At the r2SCAN level, Fe3Co4 (space group I4/mmm) shows a ΔE_hull of 0.0 meV atom⁻¹, a cohesive energy (E_coh) of 4.89 eV per atom, a density of states at the Fermi level of 0.37 per eV per atom, an unrenormalised electronic heat capacity coefficient of 6.02 mJ/(mol K²) and a density ρ of 8.45 g/cm3.
At the r2SCAN level, Y₃Ru₄Ge₁₃ (space group #223) shows a ΔE_hull of 62 meV atom⁻¹, a cohesive energy (E_coh) of 4.82 eV per atom, a density of states at the Fermi level of 0.31 per eV per atom, an unrenormalised electronic heat capacity coefficient of 14.6 mJ/(mol K²) and a density ρ of 7.37 g/cm3. In experiments on it, the Sommerfeld coefficient is 7.08 mJ/(mol K²) (cubic Pm3n, single crystal, heat capacity).
According to r2SCAN, TaSn₂ (space group #140) has a ΔE_hull of 81 meV atom⁻¹, a cohesive energy (E_coh) of 4.78 eV per atom, a density of states at the Fermi level of 0.59 per eV per atom, an unrenormalised electronic heat capacity coefficient of 4.20 mJ/(mol K²), a density ρ of 10.39 g/cm3 and a formation energy with SOC of 0.041 eV per atom.
According to r2SCAN, Ba3SrAm2Ir2O12 (space group P-4) has a ΔE_hull of 8 meV atom⁻¹, a cohesive energy (E_coh) of 5.51 eV per atom, a density of states at the Fermi level of 0.28 per eV per atom, an unrenormalised electronic heat capacity coefficient of 13.4 mJ/(mol K²), a density ρ of 8.85 g/cm3 and a formation energy with SOC of -2.520 eV per atom.
At the r2SCAN+rVV10 level, Y₃GaS (space group #11) shows a ΔE_hull of 64 meV atom⁻¹, a cohesive energy (E_coh) of 5.03 eV per atom, a density of states at the Fermi level of 0.49 per eV per atom, an unrenormalised electronic heat capacity coefficient of 5.75 mJ/(mol K²) and a density ρ of 4.80 g/cm3.
According to r2SCAN, PrFeSi (space group #129) has a ΔE_hull of 70 meV atom⁻¹, a density of states at the Fermi level of 0.68 per eV per atom, an unrenormalised electronic heat capacity coefficient of 4.83 mJ/(mol K²), a density ρ of 6.20 g/cm3 and a net moment of the non-4f electrons of 0.00 μB per formula unit.
At the r2SCAN level, Y2MgSn2 (space group P4/mbm) shows a ΔE_hull of 15 meV atom⁻¹, a cohesive energy (E_coh) of 4.03 eV per atom, a density of states at the Fermi level of 0.30 per eV per atom, an unrenormalised electronic heat capacity coefficient of 3.55 mJ/(mol K²), a density ρ of 5.52 g/cm3 and a formation energy with SOC of -0.736 eV per atom.
At the r2SCAN level, Sr₂Mg₅Ga₃ (space group #115) shows a ΔE_hull of 89 meV atom⁻¹, a cohesive energy (E_coh) of 2.29 eV per atom, a density of states at the Fermi level of 0.41 per eV per atom, an unrenormalised electronic heat capacity coefficient of 9.7 mJ/(mol K²) and a density ρ of 3.31 g/cm3.